Calculated properties

When FeOCl in P4/nmm is calculated with r²SCAN+U+rVV10, the unit-cell volume is 115.1 Å³ and the number of formula units Z is 2.
When Si8H19AlCl2N2 in #4 is calculated with rVV10, the unit cell volume (Z = 2) is 921.0 Å³ and the volume per atom is 14.39 Å³.
We ran r²SCAN+rVV10 on (P3N5H5Cl4)(P2O2NCl4) in P-1 and found that its conventional cell volume is 913.1 Å³ and its number of formula units Z is 2.
When Ba2ZrNbO6 in P4/mmm is calculated with GGA-PBEsol, the unit cell volume is 140.7 Å³ and the number of formula units Z is 1.
When Cu3PS4 in Pmn21 is calculated with revPBE+D3, the conventional cell volume (16 atoms) is 263.8 Å³ and the volume per atom is 16.49 Å³.
We ran SevenNet-0 (machine-learned potential) on rhombohedral BaTi<sub>2</sub>HfO<sub>6</sub> in R32 and found that its unit-cell volume (hexagonal axes, Z = 3) is 369.8 Å³.
We ran r²SCAN+rVV10 on trigonal MgZrSb<sub>2</sub> in P-3m1 and found that its volume of the unit cell (4 atoms) is 101.3 Å³.
When Cu2InGaS4 in I-4 is calculated with GGA-PBEsol, the unit cell volume is 312.0 Å³ and the number of atoms in the cell is 16.
When orthorhombic NbV<sub>5</sub>CoRh in Pmm2 is calculated with PET-OMat-S (machine-learned potential), the cell volume V is 110.3 Å³ and the number of formula units Z is 1.
We ran rigid-ion Morse (force field) on orthorhombic Ba<sub>2</sub>SiO<sub>4</sub> in Pnma and found that its cell volume V (Z = 4) is 462.2 Å³.
We ran GGA-PBEsol on hexagonal CrPt<sub>3</sub> in P6<sub>3</sub>/mmc and found that its unit cell volume is 115.0 Å³, its number of atoms in the cell is 8 and its volume per atom is 14.38 Å³.
When monoclinic HfZrTiSiO<sub>8</sub> in P2 is calculated with r²SCAN, the unit cell volume (12 atoms) is 143.1 Å³ and the volume per atom is 11.93 Å³.
When hexagonal Cu<sub>3</sub>Sn in P6<sub>3</sub>/mmc is calculated with PET-MAD-S 1.6 (machine-learned potential), the unit cell volume (Z = 2) is 112.5 Å³ and the volume per atom is 14.07 Å³.
When monoclinic Tl<sub>2</sub>ZrI<sub>4</sub>Cl<sub>2</sub> in C2/m is calculated with r²SCAN+rVV10, the unit-cell volume is 627.7 Å³ and the number of formula units Z is 2.
When RuCoZn6 in Pmm2 is calculated with r²SCAN, the cell volume V (8 atoms) is 103.9 Å³ and the volume per atom is 12.99 Å³.
We ran r²SCAN on monoclinic Zn<sub>3</sub>SeS<sub>2</sub> in Cc and found that its volume of the unit cell is 493.7 Å³ and its number of atoms in the cell is 24.